First-principles data

1. YbOsIrB2 (space group Fdd2, orthorhombic), ISPIN = 1: r²SCAN calculated density 13.19 g/cm^3, cohesive energy (E_coh) 6.57 eV/atom, DOS(E_F) 0.95 per eV per atom
2. Ca2SiB7 (space group Cmmm, orthorhombic): r²SCAN calculated density 2.62 g/cm^3, ΔE vs. competing phases 94 meV per atom, cohesive energy (E_coh) 5.62 eV/atom, DOS(E_F) 0.12 per eV per atom
3. Na2MgI4 (space group Pnma, orthorhombic): r²SCAN calculated density 3.52 g/cm^3, ΔE vs. competing phases 15 meV per atom, cohesive energy (E_coh) 2.63 eV/atom
4. RbCaLuSe3 (space group P21/m): r2SCAN+rVV10 calculated density 5.29 g/cm^3, cohesive energy (E_coh) 4.68 eV/atom
5. Zr2ReRu5B (space group I4mm, tetragonal): r²SCAN calculated density 11.22 g/cm^3, cohesive energy (E_coh) 6.61 eV/atom, DOS(E_F) 0.81 per eV per atom
6. Pb2Mn7O9 (space group Imm2): r2SCAN+U calculated density 5.70 g/cm^3, ΔE vs. competing phases 30 meV per atom
7. BaPbF4 (space group P4/nmm, tetragonal): rev-vdW-DF2 calculated density 6.59 g/cm^3
8. BaFeCu5Sb2 (space group P4/mmm, tetragonal): r2SCAN+rVV10 calculated density 7.28 g/cm^3, ΔE vs. competing phases 108 meV per atom, cohesive energy (E_coh) 3.91 eV/atom, DOS(E_F) 0.23 per eV per atom